DFT results

Task: estimate the DFT-r2SCAN result for K3Na2IrO6 in C2/m.
Answer: average volume per atom 14.3 A^3/atom

Q: What does r2SCAN+rVV10 give for C16H15N3O2S in P-1?
A: The average volume per atom is 9.3 A^3/atom.

Task: estimate the DFT-r2SCAN result for MAX-phase Ti2GaN.
Answer: average volume per atom 12.9 A^3/atom

Task: estimate the DFT-HSE06 result for Mg3SeTe2 in Cm.
Answer: average volume per atom 31.0 A^3/atom

Q: What does PET-OMat-S (machine-learned potential) give for CaMgCu2 in P4/mmm?
A: The average volume per atom is 18.9 A^3/atom.

Q: What does r2SCAN+rVV10 give for MgGa2Te4 in I422?
A: The average volume per atom is 29.4 A^3/atom.

Task: estimate the optPBE-vdW result for Ni2Cu5 in R-3m.
Answer: average volume per atom 11.8 A^3/atom

Task: estimate the PET-OMAD-S (machine-learned potential) result for Zr6C in P-31m.
Answer: average volume per atom 20.2 A^3/atom

Q: What does PET-OMat-S (machine-learned potential) give for TaNiPd in Pmmn?
A: The average volume per atom is 14.7 A^3/atom.

Q: What does DFT-HSE06 give for Ta2MoWSi2C6 in Cm ((001) biaxial strain, ε = +2.4%)?
A: The average volume per atom is 12.6 A^3/atom.

Q: What does DFT-r2SCAN give for ZrVAl6 in P4/mmm?
A: The average volume per atom is 15.9 A^3/atom.

Task: estimate the DFT-r2SCAN result for PtAu4 in Cmmm.
Answer: average volume per atom 17.5 A^3/atom